| Formula | Space group | Method | Result |
|---|---|---|---|
| Li3AlMo2O6(AsO4)2 | P-1 | DFT (r2SCAN) | single-crystal elastic constant C11 164 GPa; single-crystal elastic constant C12 50.3 GPa; single-crystal elastic constant C13 46.3 GPa; single-crystal elastic constant C22 173 GPa; single-crystal elastic constant C23 62.0 GPa; single-crystal elastic constant C33 178 GPa |
| Ba$_{2}$NbVO$_{6}$ | I4/mmm, no. 139 | r2SCAN+U shifted to the HSE06 gap | theoretical absorption onset relative to the band gap 1.91 eV; direct absorption onset at α = 10 μm⁻¹ 3.74 eV; direct optical absorption coefficient α at λ = 589 nm 0.025 per μm; ideal solar cell efficiency for a 0.5 μm thick absorber with direct absorption only 1.4 % |